At the r²SCAN+rVV10 level, ZnV4Sb2 (I4/mcm, #140) shows a volume of the conventional unit cell (28 atoms) of 490.3 Å³. According to DFT-r2SCAN, Nb2O3N (Imm2, #44) has a volume of the conventional unit cell (Z = 2) of 152.0 Å³. At the r²SCAN+U level, SnNi3Li2O8 (C2/m, #12) shows a volume of the conventional unit cell (Z = 2) of 284.2 Å³. According to AM05, zincblende InN has a volume of the conventional unit cell of 127.2 Å³ and a number of formula units Z of 4. According to r²SCAN+rVV10, K3Pt2Tl3 (P-62m) has a volume of the conventional unit cell of 246.2 Å³ and a number of formula units Z of 1. At the vdW-DF3-opt1 level, Ni2PbGa2 (P63/mmc) shows a volume of the conventional unit cell (10 atoms) of 164.5 Å³. At the DFT-PBEsol level, ZnHg4S4Te (Imm2, #44) shows a volume of the conventional unit cell of 512.5 Å³ and a number of atoms in the cell of 20. At the DFT-r2SCAN level, Li3BC2 (C2/m, #12) shows a volume of the conventional unit cell of 689.8 Å³ and a number of formula units Z of 12. At the CHGNet 0.3.0 (machine-learned potential) level, CdZnSe2 (P-4m2) shows a volume of the conventional unit cell of 106.3 Å³ and a number of atoms in the cell of 4. According to r²SCAN+rVV10, In8CuBiNi2 (P422, #89) has a volume of the conventional unit cell of 253.9 Å³ and a number of formula units Z of 1. According to PET-OMat-S (machine-learned potential), GaPtCoMn (F-43m, #216) has a volume of the conventional unit cell of 216.5 Å³ and a number of atoms in the cell of 16. According to EAM (force field), Pt5Ag3 (R-3m) has a volume of the conventional unit cell (hexagonal axes) of 362.8 Å³, a number of formula units Z of 3 and a volume per atom of 15.12 Å³.